silver manganese vanadium oxide AgMnV2O7 (#5)
functional: r2SCAN+U
max. phonon frequency: 928 cm⁻¹
highest zone-centre LO frequency: 927 cm⁻¹
phonon band centre: 367 cm⁻¹
θ_D (from mean phonon frequency): 704 K
largest phonon DOS gap: 106 cm⁻¹
ZPE: 68.2 meV/atom

Ag2In2Te3S (#5)
functional: r2SCAN+rVV10
closest Ag–S contact distance: 2.52 Å
closest In–S contact distance: 2.52 Å
closest Ag–Te contact distance: 2.77 Å
closest In–Te contact distance: 2.78 Å